First-principles data

PBEsol predicts that IrLaSi₃ (I4mm) has a volume of the unit cell of 177.7 Å³ and a number of atoms in the cell of 10.